r²SCAN predicts that Ag2 Mg9 Y3 (Immm) has a number of electrons outside the atoms per formula unit of 0.73. r²SCAN+rVV10 predicts that melt-quenched amorphous Zn-In-Ga-Sn-O (cation ratio Zn:In:Ga:Sn = 53:22:16:9) (remark: a learned potential made the glass) has a mean Z*_Ga of 2.91 e, a mean Z*_In of 3.24 e, a mean Z*_O of -2.07 e, a mean Z*_Sn of 3.86 e and a mean Z*_Zn of 2.12 e. r²SCAN gives Co2 O4 Rb5 (P-1) a computed widest band gap in the vicinity of the Fermi level of 0.718 eV and a computed E<sub>LUMO</sub> − E<sub>HOMO</sub> of 0.308 eV. GGA-PBEsol gives Hf1 Lu1 O6 Ta1 (P4<sub>2</sub>nm) a computed band gap E<sub>g</sub> of 3.56 eV. r²SCAN gives Hf1 Mn1 Mo2 (P3m1) a magnetic moment per atom of 0.00 μB/atom. r²SCAN gives Ag1 In2 Li1 S4 (I-42m) a NN Li–S separation of 2.42 Å, a NN In–S separation of 2.48 Å and a NN Ag–S separation of 2.55 Å. r²SCAN gives Er1 Ni2 Si2 (I4/mmm) an imaginary part of the interband dielectric function at 0.5 eV of 51, an imaginary part of the interband dielectric function at 0.75 eV of 43, an imaginary part of the interband dielectric function at 1 eV of 25, an imaginary part of the interband dielectric function at 1.25 eV of 16, an imaginary part of the interband dielectric function at 1.5 eV of 13 and an imaginary part of the interband dielectric function at 2 eV of 9.5. r²SCAN predicts that B4 Ru5 Ti2 (Pbam) has a Fermi-level density of states of 0.31 per eV per atom.